Crystal  Symmetry  System  expt.  Theory  Remark  Result
La2Mg4CuAg  Amm2  -  -  r2SCAN  -  bulk modulus 48 GPa
NaSrTbCl6  P-31c  -  -  r2SCAN+rVV10  -  volume 28.4 Å³ per atom
Zn2MnNpO6  R-3  -  -  HSE06  -  theoretical least direct gap 1.79 eV
In2AlF9  P321  -  -  r2SCAN  has imaginary modes  most imaginary phonon frequency -56 cm-1; highest phonon frequency 721 cm-1; highest longitudinal phonon frequency at gamma 721 cm-1
zirconium monobromide  R-3m  -  -  r2SCAN+rVV10  metallic, and in good metals electrons carry most of the heat  bulk over shear modulus 2.63; longitudinal sound speed 3.35 km/s; transverse sound speed 1.68 km/s; mean sound speed 1.89 km/s; Debye temperature 192 K; minimum lattice thermal conductivity 0.44 W/(m K)
Ta2P4O15  P21  (10-2) surface  -  r2SCAN  -  surface ionization energy 9.18 eV
ordered AlSb0.5As0.5  I-42d  600 K  -  r2SCAN+rVV10  -  lattice thermal conductivity 17 W/(m K); isotopically pure lattice thermal conductivity 18 W/(m K); lattice thermal conductivity in 100 nm grains 7.5 W/(m K); lattice thermal diffusivity 11 mm²/s; isochoric heat capacity 1.56 MJ/(m³ K); heat capacity weighted anharmonic linewidth percent of frequency 0.68
Ca3MgTe4  Cmmm  -  -  r2SCAN+rVV10 shifted to the HSE06 gap  -  refractive index at 589 nm (along a) 2.70; refractive index at 589 nm (along b) 2.69; refractive index at 589 nm (along c) 2.69
Mg2RhSi2  C2/m  -  -  r2SCAN  -  bulk modulus 102 GPa
MgPd3Sn2  C2/m  -  -  r2SCAN  -  electrons per atom (filled shells, Pd 4d) 9.4; band centre from the Fermi level (filled shells, Pd 4d) -3.33 eV; electrons per atom (filled shells, Sn 5s) 1.5; band centre from the Fermi level (filled shells, Sn 5s) -7.63 eV; electrons per atom (filled shells, Sn 5p) 2.8; band centre from the Fermi level (filled shells, Sn 5p) -3.32 eV
ordered BeS0.2Te0.8  R3m  -  -  MACE-MPA-0 (machine-learned potential)  -  volume 21.5 Å³ per atom
Cu2ZnGeTeS3  Cm  at 300 K  -  r2SCAN  -  cubic forces at classical thermal displacements percent of harmonic 21; four phonon percent of heat carrying phonons scattering 14; tunnelling percent of conductivity 2
Ti2Re  P-3m1  -  -  r2SCAN+rVV10  -  shear modulus 77 GPa; Young's modulus 205 GPa
C10H12Br2CuN4O2  P-1  -  -  r2SCAN+rVV10  -  net moment 0.00 μB per atom
HfNb2VN4  P3m1  (11-20) slab, 7.4 Å thick film  -  r2SCAN  doubtful  mean distance to the nearest neighbour 2.082 Å; distance between the film's outermost nuclei 6.152 Å; shortest distance between two atoms 1.958 Å
Na4NiRuO6  C2  -  -  HSE06  -  theoretical band gap 2.04 eV
CsCl-type AuMg  -  -  a = 3.27 Å (cP2)  PBEsol  -  density 10.62 g/cm³; mean distance to the nearest neighbour 2.822 Å; lattice constant a 3.258 Å; mean distance from the Mg site to its 12 nearest neighbours 2.967 Å
Y2Co3Ru3B4  P2/m  -  -  r2SCAN  -  field gradient Vzz (Y) 11.7 ×10²¹ V/m²; field gradient's asymmetry (Y) 0.46
Ru2CuAl3  -  film with its surfaces parallel to the (010) planes, film thickness ~12 Å, {110}-oriented with respect to the parent cubic axes  -  HSE06  -  density of states within about 0.2 eV of the Fermi level 0.267 states/eV per atom
Sc4C2BiP  P-6m2  -  -  r2SCAN  -  shear modulus 56.8 GPa; Young's modulus 143 GPa; Poisson ratio 0.26; density 5.29 g/cm³; hydrostatic bulk modulus 99.5 GPa; universal anisotropy index 0.22
cubic MgAl2O4 (100)/fcc Cu (100)  -  -  -  r2SCAN+rVV10  this method missed its lab check  static permittivity of the film's bulk crystal along the normal 7.88; electronic permittivity of the film's bulk crystal along the normal 2.94
BaPtIn4  Pmma  -  -  r2SCAN  -  states at the Fermi level per eV per atom of its element (Ba 5d) 0.26; states at the Fermi level per eV per atom of its element (Pt 5d) 0.18; states at the Fermi level per eV per atom of its element (In 5s) 0.087; states at the Fermi level per eV per atom of its element (In 5p) 0.20
CaHPO4  P1  -  -  r2SCAN  -  largest shear thickness coupling k2 1.1 %; largest clamped film e31f 0.14 C/m²; largest harvesting figure 0.26 GPa
Mo3Au2Si4  I4/mmm  -  -  r2SCAN  -  volume 14.6 Å³ per atom